* TcK₂O₄ in C2/m, No. 12: r²SCAN electron effective mass 27.00 m0
* NiPtAl₄ in Cmmm, No. 65: r²SCAN electronic density of states near the Fermi level (within about 0.2 eV) 0.332 states/eV per atom, polycrystalline shear modulus in the Voigt-Reuss-Hill approximation 38.01 GPa, aggregate Young's modulus Y (VRH) 104.7 GPa, VRH Poisson's ratio 0.377, longitudinal acoustic velocity (polycrystalline average) 5.193 km s⁻¹, transverse acoustic velocity vT in polycrystalline form 2.311 km s⁻¹